Calculated properties

Compound	Space group	Method	Result
CsNi₂Sn₆	#127	PBE	unit cell volume 502.2 Å³; number of formula units Z 2
Ca2BiTaO6	Amm2	r2SCAN	unit cell volume (20 atoms) 423.2 Å³; volume per atom 21.16 Å³
InMg₇O₁₆V₈	#2	HSE06	unit cell volume (Z = 1) 318.4 Å³; volume per atom 9.950 Å³
B₂InLa₂N₂Ni	#115	r2SCAN	unit cell volume 116.9 Å³; number of formula units Z 1
Au₆Cu₆Y	#71	r2SCAN	unit cell volume 405.1 Å³; number of atoms in the cell 26
InAs (indium monoarsenide)	#87	PBEsol	unit cell volume 366.1 Å³; number of atoms in the cell 16
zinc blende SiSn	-	GFN1-xTB (tight binding)	unit cell volume 219.5 Å³; number of formula units Z 4; volume per atom 27.44 Å³
Ba₃O₆Se	#12	r2SCAN	unit cell volume (20 atoms) 316.8 Å³
Cd₃Pd	#221	r2SCAN	unit cell volume (4 atoms) 74.41 Å³
Na₂PRbS₄	#121	r2SCAN+SOC	unit cell volume 414.4 Å³; number of atoms in the cell 16
B₃Nb	#12	r2SCAN	unit cell volume (16 atoms) 138.4 Å³
PtRhVZn	#99	r2SCAN	unit cell volume (4 atoms) 55.40 Å³
Al₂As₃In	#156	RPBE	unit cell volume 156.3 Å³; number of atoms in the cell 6
Li2CuSn	F-43m	r2SCAN	unit cell volume 247.0 Å³; number of atoms in the cell 16
BaHfS₄Sr	#63	PBEsol	unit cell volume 724.5 Å³; number of formula units Z 4; volume per atom 25.88 Å³
Al₃Rh₄Ti	#139	rVV10	unit cell volume 226.9 Å³; number of formula units Z 2; volume per atom 14.18 Å³
MoNTa	#160	PBE	unit cell volume (hexagonal axes) 115.5 Å³; number of atoms in the cell 9
Al₂BNP₂	#8	HSE06	unit cell volume (Z = 2) 165.8 Å³; volume per atom 13.82 Å³
AgCo₂Ir	#47	PBEsol	unit cell volume 52.35 Å³; number of formula units Z 1
Lu3Zr7Pt6	Amm2	r2SCAN	unit cell volume (Z = 2) 652.8 Å³
Hf₂S₃	#12	SevenNet-0 (machine-learned potential)	unit cell volume 395.4 Å³; number of formula units Z 4; volume per atom 19.77 Å³
O₁₂Ta₆Y	#44	r2SCAN	unit cell volume 468.9 Å³; number of atoms in the cell 38
Ga₃In₃P₄Sb₂	#8	r2SCAN	unit cell volume 613.0 Å³; number of formula units Z 2; volume per atom 25.54 Å³
Fe₇Ga	#139	r2SCAN+rVV10	unit cell volume (16 atoms) 188.1 Å³
CdCl₆CsIn	#149	LDA	unit cell volume (9 atoms) 272.0 Å³
GaInK₂Te₄	#121	r2SCAN+rVV10	unit cell volume (16 atoms) 524.2 Å³; volume per atom 32.76 Å³
Mg(SH)Cl	P63mc	r2SCAN+rVV10	unit cell volume (Z = 2) 148.3 Å³
NaO₂Sc	#227	r2SCAN+rVV10	unit cell volume 727.7 Å³; number of atoms in the cell 64
Ba₂O₈V₂Zn	#14	r2SCAN+rVV10	unit cell volume (Z = 4) 776.4 Å³; volume per atom 14.93 Å³
HfTiO₄ (hafnium titanate)	#141	BLYP	unit cell volume (24 atoms) 305.2 Å³
Na3AlP2	Ibam	LAK	unit cell volume 529.9 Å³; number of formula units Z 4
AsBa₂GePd₆	#166	PET-OMat-S (machine-learned potential)	unit cell volume (hexagonal axes) 673.0 Å³; number of atoms in the cell 30